Computed values

We ran r²SCAN+rVV10 on Cs2PbPdCl6 (Fm-3m) and found that its principal EFG component V_zz at the Cs site is 0.022 ×10²¹ V/m², its η_Q(Cs) is 0.00, its magnitude of e²qQ/h at the Cs site is 0.0018 MHz, its highest Cs NQR frequency is 0.0004 MHz, its principal EFG component V_zz at the Pb site is -3.21 ×10²¹ V/m² and its η_Q(Pb) is 0.00. When TaNbB4 (Immm) is calculated with DFT-r2SCAN, the principal EFG component V_zz at the Ta site is 9.99 ×10²¹ V/m², the η_Q(Ta) is 0.02, the magnitude of e²qQ/h at the Ta site is 766 MHz, the highest Ta NQR frequency is 164 MHz, the principal EFG component V_zz at the Nb site is 4.45 ×10²¹ V/m² and the η_Q(Nb) is 0.04. When LaRhIrGe2 (I-4m2) is calculated with DFT-r2SCAN, the principal EFG component V_zz at the Ge site is 5.79 ×10²¹ V/m², the η_Q(Ge) is 0.21, the magnitude of e²qQ/h at the Ge site is 27.5 MHz and the highest Ge NQR frequency is 4.56 MHz. We ran DFT-r2SCAN on Sr2CeZrO6 (P2_1/c) and found that its principal EFG component V_zz at the Zr site is 1.86 ×10²¹ V/m², its η_Q(Zr) is 0.57, its magnitude of e²qQ/h at the Zr site is 7.93 MHz and its highest Zr NQR frequency is 2.25 MHz. We ran r²SCAN+rVV10 on Rb4La3AcSe8 (R-3m) and found that its principal EFG component V_zz at the La site is 4.29 ×10²¹ V/m², its η_Q(La) is 0.23, its magnitude of e²qQ/h at the La site is 21.3 MHz, its highest La NQR frequency is 4.55 MHz, its principal EFG component V_zz at the Ac site is 11.8 ×10²¹ V/m² and its η_Q(Ac) is 0.00. We ran DFT-r2SCAN on Hf3NiBe2Al3 (P-62m) and found that its principal EFG component V_zz at the Hf site is -16.2 ×10²¹ V/m², its η_Q(Hf) is 0.04, its magnitude of e²qQ/h at the Hf site is 1324 MHz, its highest Hf NQR frequency is 284 MHz, its principal EFG component V_zz at the Ni site is -2.04 ×10²¹ V/m² and its η_Q(Ni) is 0.00. We ran DFT-r2SCAN on CaYPd5Ge2 (P4/mmm) and found that its principal EFG component V_zz at the Ca site is 0.51 ×10²¹ V/m², its η_Q(Ca) is 0.00, its magnitude of e²qQ/h at the Ca site is 0.505 MHz, its highest Ca NQR frequency is 0.108 MHz, its principal EFG component V_zz at the Y site is -3.75 ×10²¹ V/m² and its η_Q(Y) is 0.00. We ran DFT-r2SCAN on RaSr2F6 (I4/mmm) and found that its principal EFG component V_zz at the Ra site is -29.0 ×10²¹ V/m², its η_Q(Ra) is 0.00, its principal EFG component V_zz at the Sr site is 1.72 ×10²¹ V/m², its η_Q(Sr) is 0.00, its magnitude of e²qQ/h at the Sr site is 12.7 MHz and its highest Sr NQR frequency is 2.11 MHz. When Rb2AgMoBr6 (R-3m) is calculated with r²SCAN+U+rVV10, the principal EFG component V_zz at the Ag site is -0.042 ×10²¹ V/m² and the η_Q(Ag) is 0.94. We ran r²SCAN+U on CaNiSi2O6 clinopyroxene and found that its principal EFG component V_zz at the Ca site is 4.05 ×10²¹ V/m², its η_Q(Ca) is 0.73, its magnitude of e²qQ/h at the Ca site is 3.99 MHz, its highest Ca NQR frequency is 0.807 MHz, its principal EFG component V_zz at the Ni site is -0.87 ×10²¹ V/m² and its η_Q(Ni) is 0.11. When TaRhGe (Pnma) is calculated with DFT-r2SCAN, the principal EFG component V_zz at the Ge site is -1.70 ×10²¹ V/m², the η_Q(Ge) is 0.26, the magnitude of e²qQ/h at the Ge site is 8.04 MHz and the highest Ge NQR frequency is 1.33 MHz. When Fr3InBi2 (Ibam) is calculated with r²SCAN+rVV10, the principal EFG component V_zz at the In site is 0.32 ×10²¹ V/m², the η_Q(In) is 0.78, the magnitude of e²qQ/h at the In site is 5.90 MHz, the highest In NQR frequency is 0.933 MHz, the principal EFG component V_zz at the Bi site is -59.0 ×10²¹ V/m² and the η_Q(Bi) is 0.18. We ran DFT-r2SCAN on La2ZnGe6 (Cmce) and found that its principal EFG component V_zz at the La site is -3.99 ×10²¹ V/m², its η_Q(La) is 0.57, its magnitude of e²qQ/h at the La site is 19.9 MHz, its highest La NQR frequency is 4.11 MHz, its principal EFG component V_zz at the Zn site is 2.85 ×10²¹ V/m² and its η_Q(Zn) is 0.82. We ran DFT-r2SCAN on Pb3Zn3V2PoO14 (P321) and found that its principal EFG component V_zz at the Pb site is -32.5 ×10²¹ V/m², its η_Q(Pb) is 0.55, its principal EFG component V_zz at the Zn site is -4.77 ×10²¹ V/m², its η_Q(Zn) is 0.72, its magnitude of e²qQ/h at the Zn site is 14.1 MHz and its highest Zn NQR frequency is 3.90 MHz. We ran r²SCAN+rVV10 on K2Nd2PaSe6 (C2/m) and found that its principal EFG component V_zz at the K site is -1.04 ×10²¹ V/m², its η_Q(K) is 0.13, its magnitude of e²qQ/h at the K site is 1.51 MHz and its highest K NQR frequency is 0.757 MHz. We ran r²SCAN+rVV10 on Cs2Bi2ZnSe5 (Pnma) and found that its principal EFG component V_zz at the Zn site is -1.69 ×10²¹ V/m², its η_Q(Zn) is 0.54, its magnitude of e²qQ/h at the Zn site is 5.00 MHz and its highest Zn NQR frequency is 1.43 MHz.